Simulation summary

## V5Ge3N [P63/mcm]
r²SCAN, from the Fermi surface results
mean free-carrier plasma frequency ωpl: 1.92 eV

## Na3Sn4S8 [C2/m]
r²SCAN+rVV10, from the Fermi surface results
mean free-carrier plasma frequency ωpl: 2.55 eV

## Fe5AlS8 [P3m1]
r²SCAN, from the Fermi surface results
mean free-carrier plasma frequency ωpl: 1.18 eV

## BaPt2 [Fd-3m]
r²SCAN, from the Fermi surface results
mean free-carrier plasma frequency ωpl: 3.40 eV

## Hf2CN [R-3m]
r²SCAN, from the Fermi surface results
mean free-carrier plasma frequency ωpl: 6.87 eV

## AcAl4 [I4/mmm]
r²SCAN, from the Fermi surface results
mean free-carrier plasma frequency ωpl: 4.84 eV

## ordered Ta0.75Nb0.25C [Cmmm]
r²SCAN, from the Fermi surface results
mean free-carrier plasma frequency ωpl: 7.29 eV

## Sc3HfN4 [P6_3/mmc]
r²SCAN, from the Fermi surface results
mean free-carrier plasma frequency ωpl: 2.63 eV